{"formula": "Y3RuIn", "sg": "No. 69", "xc": "r²SCAN", "mean Bader charge on yttrium atoms [e]": 1.38, "mean Bader charge on ruthenium atoms [e]": -2.47, "mean Bader charge on indium atoms [e]": -1.66}
{"formula": "BaSrTi2N4", "sg": "No. 99", "xc": "r²SCAN", "mean Bader charge on barium atoms [e]": 1.38, "mean Bader charge on strontium atoms [e]": 1.50, "mean Bader charge on titanium atoms [e]": 1.96, "mean Bader charge on nitrogen atoms [e]": -1.70}
{"formula": "Ca2GaTcO6", "sg": "P21/c", "xc": "r²SCAN", "mean Bader charge on calcium atoms [e]": 1.60, "mean Bader charge on gallium atoms [e]": 2.02, "mean Bader charge on technetium atoms [e]": 2.31, "mean Bader charge on oxygen atoms [e]": -1.26}
{"formula": "RbNa2GeF8", "sg": "P2/m", "xc": "r²SCAN", "mean Bader charge on rubidium atoms [e]": 0.92, "mean Bader charge on sodium atoms [e]": 0.92, "mean Bader charge on germanium atoms [e]": 2.81, "mean Bader charge on fluorine atoms [e]": -0.70}
{"formula": "Mn5Si", "sg": "No. 12", "xc": "r²SCAN", "mean Bader charge on manganese atoms [e]": 0.13, "mean Bader charge on silicon atoms [e]": -0.67}
{"formula": "Ti3Ni4As4", "sg": "No. 121", "xc": "r²SCAN", "mean Bader charge on titanium atoms [e]": 1.46, "mean Bader charge on nickel atoms [e]": -0.41, "mean Bader charge on arsenic atoms [e]": -0.68}
{"formula": "C7H6N4Zn", "sg": "C2/c", "xc": "r2SCAN+rVV10", "mean Bader charge on zinc atoms [e]": 1.25, "mean Bader charge on carbon atoms [e]": 0.26, "mean Bader charge on nitrogen atoms [e]": -0.86, "mean Bader charge on hydrogen atoms [e]": 0.06}
{"formula": "Ba2CuMgSb2F14", "sg": "P-1", "xc": "r2SCAN+U", "mean Bader charge on barium atoms [e]": 1.76, "mean Bader charge on copper atoms [e]": 1.42, "mean Bader charge on magnesium atoms [e]": 1.80, "mean Bader charge on antimony atoms [e]": 2.25, "mean Bader charge on fluorine atoms [e]": -0.80}
{"formula": "SrMg2GaGe", "sg": "I4mm", "xc": "r²SCAN", "mean Bader charge on strontium atoms [e]": 1.37, "mean Bader charge on magnesium atoms [e]": 1.42, "mean Bader charge on gallium atoms [e]": -1.99, "mean Bader charge on germanium atoms [e]": -2.23}
{"formula": "CaPdZnGe2", "sg": "I-4m2", "xc": "r²SCAN", "mean Bader charge on calcium atoms [e]": 1.41, "mean Bader charge on palladium atoms [e]": -0.64, "mean Bader charge on zinc atoms [e]": 0.24, "mean Bader charge on germanium atoms [e]": -0.51}
{"formula": "AgAuZn5", "sg": "No. 74", "xc": "r²SCAN", "mean Bader charge on silver atoms [e]": -0.21, "mean Bader charge on gold atoms [e]": -0.94, "mean Bader charge on zinc atoms [e]": 0.23}
{"formula": "La6IrIn3", "sg": "No. 58", "xc": "r²SCAN", "mean Bader charge on lanthanum atoms [e]": 1.13, "mean Bader charge on iridium atoms [e]": -2.21, "mean Bader charge on indium atoms [e]": -1.52}
{"formula": "SrPd2Cu3", "sg": "P6/mmm", "xc": "r²SCAN", "mean Bader charge on strontium atoms [e]": 1.37, "mean Bader charge on palladium atoms [e]": -0.58, "mean Bader charge on copper atoms [e]": -0.07}
{"formula": "Zn2Ga3Al4", "sg": "No. 12", "xc": "r²SCAN", "mean Bader charge on zinc atoms [e]": -0.21, "mean Bader charge on gallium atoms [e]": -0.53, "mean Bader charge on aluminum atoms [e]": 0.50}
{"formula": "CuInHfSe4", "sg": "No. 74", "xc": "r²SCAN", "mean Bader charge on copper atoms [e]": 0.49, "mean Bader charge on indium atoms [e]": 1.24, "mean Bader charge on hafnium atoms [e]": 2.11, "mean Bader charge on selenium atoms [e]": -0.96}
{"formula": "Rb3SnCl6", "sg": "No. 14", "xc": "r2SCAN+rVV10", "mean Bader charge on rubidium atoms [e]": 0.87, "mean Bader charge on tin atoms [e]": 1.71, "mean Bader charge on chlorine atoms [e]": -0.72}